{"formula": "C14H14N4Se6", "sg": "P-1, #2", "xc": "r2SCAN+D3(BJ)", "density of states within about 0.4 eV of the Fermi level [states/eV per atom]": 0.130}